Calculated properties

compound, space group, theory, result
CuIrS2, P21/m, SevenNet-0 (machine-learned potential), volume of the unit cell 149.8 Å³; number of formula units Z 2
InTe (indium monotelluride), C2/m, optB88-vdW, volume of the unit cell (8 atoms) 271.6 Å³
Sc2MgIn, Pmmm, r²SCAN, volume of the unit cell (Z = 1) 90.72 Å³
SrZrSb2, R3m, r2SCAN+rVV10, volume of the unit cell (hexagonal axes) 364.0 Å³; number of formula units Z 3
GeYSb3Te7, P3m1, LDA, volume of the unit cell (Z = 1) 366.3 Å³
Ra2Ba2O(O2)3, P4/nmm, HSE06, volume of the unit cell 413.2 Å³; number of atoms in the cell 22; volume per atom 18.78 Å³
VWReSe3S3, P63, r2SCAN+rVV10, volume of the unit cell 343.3 Å³; number of formula units Z 2
B4AsP3, P-43m, HSE06, volume of the unit cell 96.12 Å³; number of atoms in the cell 8